DFT results

Q: What does r²SCAN give for Ti10AlSb5 [I422]?
A: The net spin moment (with spin-orbit coupling) is 0.92 μB per formula unit.